First-principles data

formula & space group & system & method & remark & result \\
\hline
Mn$_4$ZnInC$_2$ & P$\bar{6}$m2, No. 187 & - & DFT-r2SCAN & - & energy above hull 39 meV/atom; cohesive energy 4.06 eV/atom; states at Fermi level 0.28 per eV per atom; unenhanced Sommerfeld coefficient 5.20 mJ/(mol K²); density 7.21 g/cm³ \\
Ca3Pd2Au & Cmmm & - & DFT-r2SCAN & - & energy above hull 23 meV/atom; cohesive energy 3.70 eV/atom; states at Fermi level 0.28 per eV per atom; unenhanced Sommerfeld coefficient 3.90 mJ/(mol K²); density 6.60 g/cm³; formation energy with spin-orbit coupling -0.721 eV/atom \\
TiW$_3$ & P4/mmm, No. 123 & - & DFT-r2SCAN & - & isochoric heat capacity (50 K) 23.6 J/(mol K); isochoric heat capacity (100 K) 60.4 J/(mol K); isochoric heat capacity (200 K) 86.4 J/(mol K); isochoric heat capacity (298 K) 93.2 J/(mol K); isochoric heat capacity (600 K) 98.0 J/(mol K); isochoric heat capacity (1000 K) 99.2 J/(mol K) \\
Zr$_3$PdNiCuAl$_3$ & P$\bar{6}$, No. 174 & - & PBEsol+DMFT & - & electronic heat capacity coefficient γ 12.195 mJ/(mol K²) \\
BaYAgO3 & P21/m & - & DFT-r2SCAN & - & vibrational entropy (50 K) 24.6 J/(mol K); vibrational entropy (100 K) 62.4 J/(mol K); vibrational entropy (200 K) 126.6 J/(mol K); vibrational entropy (298 K) 174.6 J/(mol K); vibrational entropy (600 K) 271.2 J/(mol K); vibrational entropy (1000 K) 345.6 J/(mol K) \\
Ir$_2$TaGa & P4/mmm, No. 123 & - & DFT-r2SCAN & - & energy above hull 17 meV/atom; cohesive energy 6.90 eV/atom; states at Fermi level 0.36 per eV per atom; unenhanced Sommerfeld coefficient 3.44 mJ/(mol K²); density 17.83 g/cm³; formation energy with spin-orbit coupling -0.624 eV/atom \\
a-Ga$_5$Ge$_{23}$Se$_{72}$ & - & - & r2SCAN+rVV10 & a learned potential made the glass & vibrational entropy at 300 K 4.86 k_B per atom; zero-point energy 28.1 meV/atom \\
NbRuCuAl & F$\bar{4}$3m, No. 216 & - & PET-OMAD-S (machine-learned potential) & - & lowest optical phonon at the zone centre (negative if imaginary) 115.2 cm⁻¹; mean linear thermal expansion coefficient at 300 K 12.07 10⁻⁶/K; mean Grüneisen parameter at 300 K 2.391; heat capacity at constant pressure at 300 K 95.64 J/(mol K); entropy at 298.15 K 136.48 J/(mol K) \\
TiBiS$_2$ & P$\bar{6}$m2, No. 187 & +1.8% shear deformation between [11$\bar{2}$0] and [0001] & PBEsol+DMFT & - & electronic heat capacity coefficient γ 12.680 mJ/(mol K²) \\
MgHfNi$_2$Bi$_2$ & I$\bar{4}$2d, No. 122 & - & DFT-r2SCAN & - & vibrational entropy (50 K) 23.4 J/(mol K); vibrational entropy (100 K) 75.6 J/(mol K); vibrational entropy (200 K) 159.0 J/(mol K); vibrational entropy (298 K) 214.2 J/(mol K); vibrational entropy (600 K) 316.2 J/(mol K); vibrational entropy (1000 K) 392.4 J/(mol K) \\
SrCu$_4$Ga$_4$ & I4/m, No. 87 & - & DFT-r2SCAN & - & energy above hull 99 meV/atom; cohesive energy 3.39 eV/atom; states at Fermi level 0.17 per eV per atom; unenhanced Sommerfeld coefficient 3.51 mJ/(mol K²); density 6.51 g/cm³ \\
MgV$_6$O$_{15}$ & Cm, No. 8 & - & r2SCAN+U & - & energy above hull 51 meV/atom; states at Fermi level 0.05 per eV per atom; unenhanced Sommerfeld coefficient 2.4 mJ/(mol K²); density 3.67 g/cm³ \\